DFT results

Ca3IrAl3Si2 (P-62m, No. 189) was studied in r2SCAN, where its B0 equals 80 GPa.

MnPd5 (P-62m, No. 189) was studied in r2SCAN (remark: not the ground state), where its electronic density of states near the Fermi level (within about 0.2 eV) equals 0.929 states/eV per atom, its spin polarization near EF equals -27.66 %, its Voigt–Reuss–Hill shear modulus equals 51.93 GPa, its modulus of elasticity (Hill average) equals 141.2 GPa, its elastic stiffness constant C11 equals 242.3 GPa and its elastic stiffness constant C12 equals 141.5 GPa.

Within PBEsol, KNa2P (Fm-3m, No. 225) is found to have a B0 of 25 GPa.

Within r2SCAN, ordered Ta0.5Nb2.5Sn (P-4m2, No. 115) is found to have a reflectance at 450 nm of 53 %, a reflectance at 550 nm of 55 %, a reflectance at 633 nm of 56 % and a reflectance at 650 nm of 57 %.